According to DFT-r2SCAN, Sr2HfO4 (space group P42/ncm) has a mean phonon frequency (Sr) of 136 cm-1, a mean phonon frequency (Hf) of 170 cm-1 and a mean phonon frequency (O) of 372 cm-1. According to DFT-r2SCAN, Ba2PO3N (space group Pnma) has a mean phonon frequency (Ba) of 100 cm-1, a mean phonon frequency (P) of 599 cm-1, a mean phonon frequency (O) of 434 cm-1 and a mean phonon frequency (N) of 520 cm-1. At the DFT-r2SCAN level, Ga4As3N (space group P-43m, no. 215) shows a mean phonon frequency (Ga) of 181 cm-1, a mean phonon frequency (As) of 190 cm-1 and a mean phonon frequency (N) of 442 cm-1. According to DFT-r2SCAN, orthorhombic AgSCN has a mean phonon frequency (Ag) of 64 cm-1, a mean phonon frequency (C) of 735 cm-1, a mean phonon frequency (N) of 520 cm-1 and a mean phonon frequency (S) of 257 cm-1. At the DFT-r2SCAN level, Ho2S3 (space group Pnma, no. 62) shows a mean phonon frequency (Ho) of 108 cm-1 and a mean phonon frequency (S) of 244 cm-1. At the r2SCAN+rVV10 level, CuH10C10P2O2I (space group C2, no. 5) shows a mean phonon frequency (Cu) of 143 cm-1, a mean phonon frequency (H) of 1652 cm-1, a mean phonon frequency (C) of 809 cm-1, a mean phonon frequency (P) of 362 cm-1, a mean phonon frequency (O) of 466 cm-1 and a mean phonon frequency (I) of 77 cm-1. According to r2SCAN+rVV10, tetragonal TlInSe2 has a mean phonon frequency (Tl) of 40 cm-1, a mean phonon frequency (In) of 122 cm-1 and a mean phonon frequency (Se) of 127 cm-1. According to DFT-r2SCAN, InB4O7 (space group Pmn21, no. 31) has a mean phonon frequency (In) of 105 cm-1, a mean phonon frequency (B) of 834 cm-1 and a mean phonon frequency (O) of 598 cm-1. At the DFT-r2SCAN level, ZnBeSe2 (space group Pmn21, no. 31) shows a mean phonon frequency (Zn) of 154 cm-1, a mean phonon frequency (Be) of 447 cm-1 and a mean phonon frequency (Se) of 167 cm-1. According to r2SCAN+U, CoFeAlO4 (space group P4122, no. 91) has a mean phonon frequency (Co) of 217 cm-1, a mean phonon frequency (Fe) of 255 cm-1, a mean phonon frequency (Al) of 412 cm-1 and a mean phonon frequency (O) of 480 cm-1. According to DFT-r2SCAN, half-Heusler HfNiSi has a mean phonon frequency (Hf) of 139 cm-1, a mean phonon frequency (Ni) of 229 cm-1 and a mean phonon frequency (Si) of 311 cm-1. According to r2SCAN+U, orthorhombic TmCoO3 has a mean phonon frequency (Tm) of 141 cm-1, a mean phonon frequency (Co) of 333 cm-1 and a mean phonon frequency (O) of 483 cm-1. According to DFT-r2SCAN, Zn3CrN4 (space group Pmn21, no. 31) has a mean phonon frequency (Zn) of 175 cm-1, a mean phonon frequency (Cr) of 400 cm-1 and a mean phonon frequency (N) of 540 cm-1. According to r2SCAN+rVV10, Ba2GaSnP (space group P21/m, no. 11) has a mean phonon frequency (Ba) of 79 cm-1, a mean phonon frequency (Ga) of 142 cm-1, a mean phonon frequency (Sn) of 93 cm-1 and a mean phonon frequency (P) of 225 cm-1. At the r2SCAN+rVV10 level, AgScTe2 (space group P-421m, no. 113) shows a mean phonon frequency (Ag) of 79 cm-1, a mean phonon frequency (Sc) of 165 cm-1 and a mean phonon frequency (Te) of 106 cm-1. At the DFT-r2SCAN level, rock-salt TbN shows a mean phonon frequency (Tb) of 137 cm-1 and a mean phonon frequency (N) of 397 cm-1.